1. PdTeSe (P3m1): PBEsol+DMFT electronic specific heat coefficient C_el/T 3.033 mJ/(mol K²)